First-principles data

Formula  Space group  Functional  Remark  Result
BaCd2N2  P-3m1  HSEsol  -  conventional cell volume 85.87 Å³; number of formula units Z 1
SiGe  P63/mmc  GFN1-xTB (tight binding)  -  conventional cell volume 74.32 Å³; number of formula units Z 2
NbV3W2  P3m1  PET-MAD-S 1.6 (machine-learned potential)  -  conventional cell volume 91.30 Å³; number of atoms in the cell 6; volume per atom 15.22 Å³
trirutile-type Li2MoF6  P42/mnm  r²SCAN+U  -  conventional cell volume 198.9 Å³; number of atoms in the cell 18; volume per atom 11.05 Å³
Na5GaPb2  P21/m  r2SCAN  -  conventional cell volume (Z = 2) 498.4 Å³
Pt8Cu  I4/mmm  r2SCAN  -  conventional cell volume (18 atoms) 268.4 Å³
Ca2LaLu  P4mm  r2SCAN  -  conventional cell volume 151.9 Å³; number of formula units Z 1
SnPbSi4Ge6  Cm  PBE  -  conventional cell volume (24 atoms) 596.0 Å³
Ba2TiRuO6  P4/mmm  MACE-MPA-0 (machine-learned potential)  -  conventional cell volume 133.0 Å³; number of atoms in the cell 10
AuSO4  I-4  PBEsol  -  conventional cell volume 163.4 Å³; number of formula units Z 2; volume per atom 13.62 Å³
Zr2V3Ir  R-3m  SevenNet-l3i5 (machine-learned potential)  -  conventional cell volume (hexagonal axes) 298.9 Å³; number of formula units Z 3
α-TiNBr  Pmmn  PET-OMAD-S+D3(BJ) (machine-learned potential)  -  conventional cell volume 102.1 Å³; number of formula units Z 2
SrAg2ZrS4  Cmm2  r2SCAN  -  conventional cell volume (16 atoms) 354.7 Å³; volume per atom 22.17 Å³
Cs  Im-3m  r2SCAN  -  conventional cell volume 247.2 Å³; number of atoms in the cell 2
beta-MoGe2  I4/mmm  PBEsol  -  conventional cell volume (6 atoms) 88.99 Å³
Sr3Te2S  P-3m1  r²SCAN+rVV10  -  conventional cell volume 201.1 Å³; number of formula units Z 1
ScZnGa5  P4/mmm  HISS  -  conventional cell volume 123.6 Å³; number of formula units Z 1
hcp Pt  -  SevenNet-0 (machine-learned potential)  -  conventional cell volume (2 atoms) 31.47 Å³
GaOCl  Pca21  r2SCAN  -  conventional cell volume (12 atoms) 246.2 Å³; volume per atom 20.52 Å³
Ti4Rh4Sb3As  P-43m  r2SCAN  -  conventional cell volume 221.3 Å³; number of formula units Z 1
antifluorite K2Te  -  RPBE  -  conventional cell volume (12 atoms) 595.1 Å³
LuScH2Br4  P-6m2  r²SCAN+D3(BJ)  -  conventional cell volume 161.0 Å³; number of formula units Z 1
Ti2PtS4Se2  P3m1  r²SCAN+D3(BJ)  -  conventional cell volume 181.1 Å³; number of atoms in the cell 9; volume per atom 20.13 Å³
Bi4Sb4Se6TeS5  Pm  PBE+D3(BJ)  -  conventional cell volume 531.9 Å³; number of formula units Z 1; volume per atom 26.59 Å³
LiTi2N3  Immm  r2SCAN  -  conventional cell volume 111.5 Å³; number of formula units Z 2
In8P3As5  Pm  PBEsol  -  conventional cell volume 434.7 Å³; number of formula units Z 1; volume per atom 27.17 Å³
Ho2SbO2  I4/mmm  r2SCAN  -  conventional cell volume (Z = 2) 191.7 Å³
Y3ScO  Pm-3m  LDA  -  conventional cell volume (5 atoms) 106.6 Å³
K2ZnCl4  C2/m  LDA  doubtful: it relaxed to a cell whose proportions differ from the given one's by over 8%  conventional cell volume (14 atoms) 318.3 Å³
MgYScAl  F-43m  OFR2  -  conventional cell volume 357.4 Å³; number of atoms in the cell 16
Pb3MgSe4  I4/mmm  LAK  -  conventional cell volume (Z = 2) 464.8 Å³
Ge4SSe3  Cm  rev-vdW-DF2  -  conventional cell volume 728.7 Å³; number of formula units Z 4